First-principles data

Task: estimate the PBEsol result for ZnMnS2 in R3m (remark: not the ground state).
Answer: unit cell volume (hexagonal axes, 12 atoms) 242.2 Å³